First-principles data

r2SCAN predicts that V6MnFe (P4/mmm) has an imaginary dielectric function ε2 (interband only) at 0.5 eV of 59, an imaginary dielectric function ε2 (interband only) at 0.75 eV of 40, an imaginary dielectric function ε2 (interband only) at 1 eV of 34, an imaginary dielectric function ε2 (interband only) at 1.25 eV of 31, an imaginary dielectric function ε2 (interband only) at 1.5 eV of 34 and an imaginary dielectric function ε2 (interband only) at 2 eV of 34.
r2SCAN gives Ti3Nb2Pt (Cmmm) an imaginary dielectric function ε2 (interband only) at 3 eV of 17 and an imaginary dielectric function ε2 (interband only) at 5 eV of 10.
r2SCAN gives NbCoPt₂ (P4/mmm, tetragonal) an imaginary dielectric function ε2 (interband only) at 3 eV of 28 and an imaginary dielectric function ε2 (interband only) at 5 eV of 9.8.
r2SCAN predicts that Ru9Zn7Sb8 (Fm-3m) has an imaginary dielectric function ε2 (interband only) at 3 eV of 14 and an imaginary dielectric function ε2 (interband only) at 5 eV of 14.
r2SCAN gives ScPtSi (P-62m) an imaginary dielectric function ε2 (interband only) at 3 eV of 12 and an imaginary dielectric function ε2 (interband only) at 5 eV of 11.
r2SCAN predicts that Sr₂PdSi₃ (P6/mmm, hexagonal) has an imaginary dielectric function ε2 (interband only) at 3 eV of 13 and an imaginary dielectric function ε2 (interband only) at 5 eV of 5.7.
r2SCAN predicts that Ca₆Pd₅ (Immm, orthorhombic) has an imaginary dielectric function ε2 (interband only) at 3 eV of 4.5 and an imaginary dielectric function ε2 (interband only) at 5 eV of 3.8.
r2SCAN gives Ca2NiB10 (Pbam) an imaginary dielectric function ε2 (interband only) at 3 eV of 8.8 and an imaginary dielectric function ε2 (interband only) at 5 eV of 5.5.
r2SCAN predicts that Sc₃Cu₄Zn₂ (C2/m, monoclinic) has an imaginary dielectric function ε2 (interband only) at 3 eV of 9.4 and an imaginary dielectric function ε2 (interband only) at 5 eV of 8.2.
r2SCAN predicts that TaMoNi₆ (Pmm2, orthorhombic) has an imaginary dielectric function ε2 (interband only) at 0.5 eV of 43, an imaginary dielectric function ε2 (interband only) at 0.75 eV of 41, an imaginary dielectric function ε2 (interband only) at 1 eV of 40, an imaginary dielectric function ε2 (interband only) at 1.25 eV of 42, an imaginary dielectric function ε2 (interband only) at 1.5 eV of 39 and an imaginary dielectric function ε2 (interband only) at 2 eV of 36.
r2SCAN predicts that YScRuRh (F4̄3m, cubic) has an imaginary dielectric function ε2 (interband only) at 0.5 eV of 54, an imaginary dielectric function ε2 (interband only) at 0.75 eV of 57, an imaginary dielectric function ε2 (interband only) at 1 eV of 23, an imaginary dielectric function ε2 (interband only) at 1.25 eV of 19, an imaginary dielectric function ε2 (interband only) at 1.5 eV of 15 and an imaginary dielectric function ε2 (interband only) at 2 eV of 9.3.
r2SCAN predicts that YAu₂Al (R3̄m, rhombohedral) has an imaginary dielectric function ε2 (interband only) at 3 eV of 10 and an imaginary dielectric function ε2 (interband only) at 5 eV of 7.7.